Simulation summary

## CaSc2 in P4/nmm
r²SCAN results
hull distance: 111 meV/atom
cohesive energy of the solid: 3.27 eV atom⁻¹
DOS(E_F): 0.97 per eV per atom
unenhanced Sommerfeld coefficient γ: 6.84 mJ/(mol K²)
density ρ: 2.36 g/cm^3

## NiO13Te6 in R-3
r2SCAN+U results
phonon entropy at 50 K: 44 J/(mol K)
phonon entropy at 100 K: 134 J/(mol K)
phonon entropy at 200 K: 314 J/(mol K)
phonon entropy at 298 K: 458 J/(mol K)
phonon entropy at 600 K: 762 J/(mol K)
phonon entropy at 1000 K: 1006 J/(mol K)

## MoSi2Ta2Zr in Cm
PBEsol+DMFT results
Sommerfeld coefficient γ: 8.082 mJ/(mol K²)

## BaO6SnV2 in P4/mmm
PBEsol+DMFT results
Sommerfeld coefficient γ: 17.55 mJ/(mol K²)

## CoHf2Ni in Amm2
r²SCAN results
hull distance: 64 meV/atom
cohesive energy of the solid: 5.92 eV atom⁻¹
DOS(E_F): 0.63 per eV per atom
unenhanced Sommerfeld coefficient γ: 5.92 mJ/(mol K²)
density ρ: 12.44 g/cm^3
formation energy per atom including spin-orbit coupling: -0.403 eV atom⁻¹

## SrMg2Zn2In2 in R-3m
r²SCAN results
hull distance: 66 meV/atom
cohesive energy of the solid: 2.12 eV atom⁻¹
DOS(E_F): 0.26 per eV per atom
unenhanced Sommerfeld coefficient γ: 4.34 mJ/(mol K²)
density ρ: 4.87 g/cm^3

## SrY2Ga6 in P6/mmm
r²SCAN results
hull distance: 33 meV/atom
cohesive energy of the solid: 3.69 eV atom⁻¹
DOS(E_F): 0.39 per eV per atom
unenhanced Sommerfeld coefficient γ: 8.19 mJ/(mol K²)
density ρ: 5.68 g/cm^3

## C4MoZr3 in I4/mmm
PBEsol+DMFT results
Sommerfeld coefficient γ: 7.000 mJ/(mol K²)

## Cd2O5U in C2/c
r²SCAN results
phonon entropy at 50 K: 27.2 J/(mol K)
phonon entropy at 100 K: 72.8 J/(mol K)
phonon entropy at 200 K: 153.6 J/(mol K)
phonon entropy at 298 K: 215.2 J/(mol K)
phonon entropy at 600 K: 340.0 J/(mol K)
phonon entropy at 1000 K: 439.2 J/(mol K)

## Al7Pt4Sn in P-43m
PET-OMAD-S (machine-learned potential) results
α_V/3 (300 K): 11.19 10⁻⁶/K
Grüneisen parameter at 300 K: 1.941
isobaric heat capacity C_p at T = 300 K: 280.4 J/(mol K)
entropy at 298.15 K: 369.0 J/(mol K)

## Bi2In6Sn in C2/m
r2SCAN+rVV10 results
hull distance: 50 meV/atom
cohesive energy of the solid: 2.68 eV atom⁻¹
DOS(E_F): 0.44 per eV per atom
unenhanced Sommerfeld coefficient γ: 9.45 mJ/(mol K²)
density ρ: 8.00 g/cm^3
formation energy per atom including spin-orbit coupling: 0.030 eV atom⁻¹

## Al9Ir2 in P21/c
r²SCAN results
phonon entropy at 50 K: 19 J/(mol K)
phonon entropy at 100 K: 76 J/(mol K)
phonon entropy at 200 K: 197 J/(mol K)
phonon entropy at 298 K: 289 J/(mol K)
phonon entropy at 600 K: 469 J/(mol K)
phonon entropy at 1000 K: 606 J/(mol K)

## amorphous Sn45In35Zr14Ge6 oxide
r2SCAN+rVV10 results
remark: a learned potential made the glass
vibrational entropy at 300 K: 2.44 k_B per atom
zero-point energy per atom: 66.8 meV/atom

## Ag3Sb in P63/mmc
r2SCAN, harmonic results
upper-to-lower edge frequency ratio of the lowest phonon band gap (r2SCAN, 1 if no gap): 1
zero-point energy (r2SCAN): 15.4 meV/atom
DFT (r2SCAN) vibrational entropy at T = 298 K: 199.6 J/(mol K)
experiment: Ag3Sb (phase not stated): standard entropy = 171.5 J/(mol K) (298 K)

## Ru3V2Y in P4/mmm, in the YNb2Ru3 lattice
PBEsol+DMFT results
Sommerfeld coefficient γ: 22.740 mJ/(mol K²)

## Y(CN2)F in P21/m
r²SCAN results
isochoric molar heat capacity at 50 K: 10.5 J/(mol K)
isochoric molar heat capacity at 100 K: 36.0 J/(mol K)
isochoric molar heat capacity at 200 K: 71.0 J/(mol K)
isochoric molar heat capacity at 298 K: 87.5 J/(mol K)
isochoric molar heat capacity at 600 K: 107.0 J/(mol K)
isochoric molar heat capacity at 1000 K: 116.0 J/(mol K)